First-principles data

DFT-r2SCAN predicts that HfTi2Cr2N5 [R3m] (R3m order with 30% unlike pairs) (remark: not the ground state; doubtful) has a total-energy difference E − E(ordered R-3m) of 3.460 meV/atom.